NiPd3Se4 (P42/m) | r2SCAN | density of states at the Fermi energy: 0.044 per eV per atom
digallium pentatelluride (I4/m), point defect F_Te, Wyck. 8h, x/a = 0.19, y/b = 0.33, z/c = 0 | r2SCAN+rVV10 with HSE06 band edges (remark: further charges may be stable) | trap level Et − Ev (1+/1-): 1.01 eV | trap depth Ec − Et (1+/1-): 0.50 eV